DFT results

YCu<sub>3</sub>Al<sub>2</sub> (space group P6/mmm) by r²SCAN → L* value 71, CIELAB red-green coordinate a* 12, b* (CIELAB color) 6, C*<sub>ab</sub> 13
Zr<sub>2</sub>SnS<sub>6</sub> (space group P3m1) by r²SCAN+rVV10 → total magnetic moment per atom 0.00 μ_B/atom
(001)-oriented DyCoGa<sub>5</sub> surface (space group P4/mmm), terminated by 2 Ga over Co by r²SCAN → E<sub>vac</sub> − E<sub>F</sub> 4.20 eV
BiCu<sub>2</sub>F<sub>8</sub> (space group I422) by HSE06 → maximum magnitude of the atomic-sphere moment μ(Cu) 0.62 μ_B
4H-silicon carbide (space group P6<sub>3</sub>mc), oxygen atom occupying a carbon lattice site (OC), Wyckoff position 2b at (1/3, 2/3, 0.44) by r²SCAN with HSE06 band edges (remark: further charges may be stable) → emission FWHM at room temperature for hole capture in charge state +1 0.47 eV
RbHgGeSe<sub>3</sub> (space group C2/m) by r²SCAN+rVV10 → minimum Ge–Se interatomic distance 2.29 Å, minimum Hg–Se interatomic distance 2.47 Å, minimum Rb–Se interatomic distance 3.38 Å
Ag<sub>2</sub>CdSiTe<sub>3</sub>S (space group Cm), hole transport by HSE06+SOC → thermoelectric power at 900 K and a carrier density of 1e+18 cm⁻³ 664 μV K⁻¹, thermoelectric power at 900 K and a carrier density of 1e+19 cm⁻³ 470 μV K⁻¹, thermoelectric power at 900 K and a carrier density of 1e+20 cm⁻³ 279 μV K⁻¹, thermoelectric power at 900 K and a carrier density of 1e+21 cm⁻³ 117 μV K⁻¹
Cs<sub>2</sub>NH<sub>2</sub> (space group C2) by r²SCAN+rVV10 → sliding energy barrier 0.49 meV/Å^2, sliding energy barrier (higher value if there are two interlayer gaps) 0.49 meV/Å^2
La<sub>3</sub>SbO<sub>3</sub> (space group C2/m), temp. 600 K by r²SCAN → heat-carrier mean free path (median) 12 nm, median heat-carrier speed 2.2 km s⁻¹, κ-weighted median phonon relaxation time 5.2 ps
NpOF<sub>3</sub> (space group C2/m) by r²SCAN+rVV10 → electron DOS effective mass 18 m_0, conduction band effective density of states N<sub>c</sub> at room temperature 1.9e+21 per cm³, gap to the next-higher conduction band in the same spin channel 0.06 eV, opposite-spin CB edge relative to the overall CB minimum 0.50 eV, hole effective mass 13 m_0, hole DOS effective mass 8.5 m_0
TiFeCuGa (space group F-43m) by r²SCAN → density of states at the Fermi energy 0.57 per eV per atom
HgSn (space group Pm-3m) by HSE06 → mean density of states in a window of roughly ±0.2 eV centred on E<sub>F</sub> 0.364 states/eV per atom, avg. Fermi velocity v<sub>F</sub> 15.19 10⁵ m/s
InAl<sub>3</sub>B<sub>2</sub>P<sub>6</sub> (space group P3m1), neutral boron vacancy (VB) (site 1 of 2), simulation box of 36 atoms by r²SCAN (remark: doubtful: the moment doesn't fit the electron count, so bands are partly filled on this k-mesh) → total spin moment per cell 1.375 μ_B, highest spin moment of any atom 0.191 μ_B
α-yttrium sulfide fluoride by r²SCAN → root mean square displacement (RMSD) of fluorine atoms along a single axis at 0 K 5.9 pm, root mean square displacement (RMSD) of fluorine atoms along a single axis at room temperature 8.8 pm, root mean square displacement (RMSD) of sulfur atoms along a single axis at 0 K 4.7 pm, root mean square displacement (RMSD) of sulfur atoms along a single axis at room temperature 7.4 pm, root mean square displacement (RMSD) of yttrium atoms along a single axis at 0 K 3.7 pm, root mean square displacement (RMSD) of yttrium atoms along a single axis at room temperature 7.0 pm
NaCaMgCrSi4O12 (space group C2) by r²SCAN+U → E<sub>form</sub> -3.06 eV atom⁻¹
Ca<sub>4</sub>AuSnN<sub>2</sub> (space group Amm2) by r²SCAN → bare plasma frequency ω<sub>pl</sub> 3.05 eV, root-mean-square Fermi velocity 6.02 ×10⁵ m/s, ρ<sub>0λ</sub> product 39.6 ×10⁻¹⁶ Ω m², lowest plasma frequency ω<sub>p</sub> 0.71 eV, maximum plasma frequency 4.51 eV, ρλ along the most favorable axis 22.5 ×10⁻¹⁶ Ω m²
Ra<sub>2</sub>CdPoO<sub>6</sub> (space group Fm-3m) by r²SCAN → E_above_hull 0.0 meV/atom, atomization energy per atom 4.21 eV atom⁻¹, density 8.97 g/cm3, E<sub>form</sub> (SOC) -1.813 eV atom⁻¹
Al<sub>2</sub>AsP (space group P-4m2), Al–As antisite pair, charge: 0 by r²SCAN → E<sub>f</sub> (close antisite pair) 4.98 eV
RbMnO<sub>6</sub>I (space group P312) by r²SCAN-L → highest spin moment of any atom 2.668 μ_B
NaCd<sub>2</sub>F<sub>5</sub> (space group Cmcm) by r²SCAN → electron effective mass 0.55 m_0
LiNbO3-type ZnSnO3 (space group R3c), (11-20) surface, ending in O over O and O, from the bulk band edges by r²SCAN → surface electron affinity (EA) 5.77 eV
La5IrGe2 (space group Pnma) by r²SCAN → principal EFG component V<sub>zz</sub> at the Ge site -3.52 ×10²¹ V/m², EFG asymmetry parameter η at the Ge site 0.90, magnitude of e²qQ/h at the Ge site 16.7 MHz, position of the highest-frequency peak in the germanium NQR spectrum 2.59 MHz
hexagonal WS<sub>2</sub> (0001) covered by rhombohedral RhF<sub>3</sub> (01-12) by r²SCAN+rVV10 → work of separation 0.34 J/m², shortest interfacial contact distance 2.69 Å, interface dipole 2.18 eV
Ta<sub>3</sub>NbV<sub>8</sub> (space group P3m1) by r²SCAN → principal EFG component V<sub>zz</sub> at the Nb site 2.42 ×10²¹ V/m², EFG asymmetry parameter η at the Nb site 0.00, magnitude of e²qQ/h at the Nb site 18.8 MHz, position of the highest-frequency peak in the niobium NQR spectrum 3.13 MHz
(110)-oriented HfGe surface (space group Fm-3m), terminated by a half layer of HfGe over HfGe by r²SCAN → scalar surface stress ½ Tr f (positive if tensile) 1.3 N/m
cubic LiI (100) covered by cubic NbIr<sub>3</sub> (100) by r²SCAN+rVV10 → shortest interfacial contact distance 2.70 Å, interface dipole 1.50 eV
In<sub>2</sub>GaSn (space group P4/mmm) by r²SCAN → shear modulus 4.2 GPa, Young's modulus 12.4 GPa, Poisson's ratio 0.46, density 7.03 g/cm3, B 45.3 GPa, universal anisotropic index 13
LiZnVF<sub>6</sub> (space group P321) by r²SCAN+U → splitting between the top valence band and the next same-spin band 0.00 eV, absolute VBM↑–VBM↓ separation 2.50 eV
Y<sub>3</sub>CuGeS<sub>7</sub> (space group P6<sub>3</sub>) by r²SCAN → electron effective mass 0.79 m_0
ZnSe (zinc(II) selenide), phosphorus diffusing interstitially, +1 charge state by r²SCAN → barrier to long-range migration in three dimensions 0.73 eV
Y<sub>5</sub>Sb<sub>3</sub> (space group Pnma) by r²SCAN+rVV10 → net spin magnetic moment including spin–orbit interaction 0.81 μB per formula unit
Sr<sub>2</sub>Rh<sub>7</sub>P<sub>6</sub> (space group P-42<sub>1</sub>m) by r²SCAN → E<sub>form</sub> -1.00 eV atom⁻¹